Simulation summary

1. silver thioaluminate (R-3m, #166), n-type conduction: HSE06+SOC maximum power factor divided by relaxation time at 300 K 11 ×10¹⁰ W/(m K² s), maximum power factor divided by relaxation time at 600 K 33 ×10¹⁰ W/(m K² s), maximum power factor divided by relaxation time at 900 K 62 ×10¹⁰ W/(m K² s)
2. a-Al2O3–Al3W interface: r²SCAN (remark: a learned potential made the glass) work function of the metal surface exposed by separating the interface 4.22 eV, work of separation with slabs frozen at the interface geometry 1.50 J/m²
3. Pb2PuCl8 (C2/m, #12): r²SCAN+rVV10 ⟨V_Bader⟩(Pb) 23.5 Å3, ⟨V_Bader⟩(Pu) 18.1 Å3, ⟨V_Bader⟩(Cl) 31.4 Å3
4. C6H7BrO3 (P212121, #19): r²SCAN+rVV10 distance between the nearest hydrogen and oxygen atoms 0.99 Å, distance between the nearest carbon and hydrogen atoms 1.08 Å, smallest carbon–carbon separation d_min 1.33 Å, distance between the nearest carbon and oxygen atoms 1.42 Å, distance between the nearest carbon and bromine atoms 1.91 Å
5. InGaF6 (R-3), at 600 K: r²SCAN frequency at which the normalised accumulated lattice thermal conductivity for 100 nm crystallites reaches 50% 63 cm-1, frequency at which the normalised accumulated lattice thermal conductivity for 100 nm crystallites reaches 90% 284 cm-1
6. C9H21AuBr5P (Cc, #9): r²SCAN+rVV10 mh at 14° to [001] 7.1 m₀, effective mass of holes at 14° to the bc-plane normal 15 m₀, hole effective mass along the b axis 21 m₀
7. C12H16OSe2 (P-1, #2): r²SCAN+rVV10 shifted to the HSE06 gap zero-frequency electronic refractive index 1.83, high-frequency dielectric constant 3.36, real part of the complex refractive index at 589 nm 1.88, optical birefringence (λ → ∞) 0.225, birefringence (λ = 589 nm) 0.257, Abbe value 25
8. Ta0.62Sr0.21Nb0.17O2.185 glass: r²SCAN with HSE06's shift (remark: a learned potential made the glass) calculated optical band gap Eg from the Tauc plot 4.57 eV, RI at 633 nm 2.033
9. Nd2ScRhO6 (P21/c, #14): r²SCAN DOS effective mass md* of the conduction band 2.2 m₀, conduction-band effective DOS at 300 K 8.3e+19 per cm³, energy separation to the next conduction band 0.00 eV, hole effective mass mp* 3.9 m₀, density of states effective mass of holes 7.0 m₀, effective DOS Nv (T = 300 K) 4.6e+20 per cm³
10. LuAl (Pm-3m, #221), +1.6% uniaxial deformation along [001]: SevenNet-l3i5 (machine-learned potential) lowest ω_opt(Γ) (< 0 if imaginary) 233.9 cm-1
11. Ag5AtF4 (C2/m, #12): HSE06 calculated Eg^dir 0.33 eV, calculated band gap including spin-orbit coupling 0.00 eV
12. Zn4MnO5 (P3m1, #156): r²SCAN+U bulk modulus 142 GPa
13. high-pressure clinoenstatite (MgSiO3) (C2/c), holes: r²SCAN+SOC maximum power factor divided by relaxation time at 300 K 20 ×10¹⁰ W/(m K² s), maximum power factor divided by relaxation time at 600 K 33 ×10¹⁰ W/(m K² s), maximum power factor divided by relaxation time at 900 K 35 ×10¹⁰ W/(m K² s)
14. SrS(100) on top of LaOS(110), coincidence cell 2: r²SCAN+rVV10 with HSE06 band edges hole barrier from SrS into LaOS -0.974 eV, electron barrier from LaOS into SrS -0.0706 eV
15. Rh2P(111)/CaMg2N2(0001) interface: r²SCAN+rVV10 smallest cross-interface atomic separation 1.99 Å, dipole-induced potential shift at the interface 1.64 eV
16. Mn2Co2NiRhAl2 (P-4m2, #115): r²SCAN free-carrier plasma energy without interband screening 3.69 eV, minimum unscreened ħω_p over polarizations 3.63 eV, energy of the lowest plasmon mode 16.81 eV, solar absorptance at zero transmittance 49 %, luminous transmittance T_lum for a 10 nm thin film 20 %, spectral extent of optical hyperbolicity 0.00 eV